Simulation summary

HIrSSe (#156)
functional: r2SCAN+rVV10
electron effective mass for density of states calculations: 1.9 mₑ
effective density of states in the conduction band at 300 K: 6.4e+19 cm⁻³
energy separation between the two lowest conduction bands: 0.73 eV
effective hole mass: 0.92 mₑ
hole DOS mass mdh: 4.0 mₑ
hole effective density of states (Nv) at 300 K: 2e+20 cm⁻³

C13H10F3NO2 (#2)
functional: r2SCAN+rVV10
electron effective mass for density of states calculations: 9.1 mₑ
effective density of states in the conduction band at 300 K: 6.9e+20 cm⁻³
energy separation between the two lowest conduction bands: 0.24 eV
effective hole mass: 4.6 mₑ
hole DOS mass mdh: 6.1 mₑ
hole effective density of states (Nv) at 300 K: 3.8e+20 cm⁻³

Cl8Mn3Na2 (#166)
functional: r2SCAN+U
electron effective mass for density of states calculations: 6.2 mₑ
effective density of states in the conduction band at 300 K: 3.9e+20 cm⁻³
CB1–CB2 separation within the CBM spin channel: 0.00 eV
effective hole mass: 3.7 mₑ
hole DOS mass mdh: 5.6 mₑ
hole effective density of states (Nv) at 300 K: 3.3e+20 cm⁻³

AgF12Fr2Ga3 (#166)
functional: DFT (r2SCAN)
electron effective mass for density of states calculations: 0.47 mₑ
effective density of states in the conduction band at 300 K: 8.2e+18 cm⁻³
energy separation between the two lowest conduction bands: 2.99 eV
hole DOS mass mdh: 38 mₑ
hole effective density of states (Nv) at 300 K: 6e+21 cm⁻³
energy separation ΔE to the next valence band: 0.00 eV